Simulation summary

compound, symmetry, functional, result
trigonal Ga₂SbTe, P3̄m1, r2SCAN+rVV10, unit cell volume (8 atoms) 237.0 Å³
ilmenite-type NaBiO₃, -, DFT-PBEsol, unit cell volume (hexagonal axes) 435.0 Å³; number of formula units Z 6
monoclinic Tm(OH)₂Cl, P2₁/m, r2SCAN+rVV10, unit cell volume (12 atoms) 134.6 Å³
Fe7Ni3, C2/m, DFT-r2SCAN, unit cell volume 230.4 Å³; number of atoms in the cell 20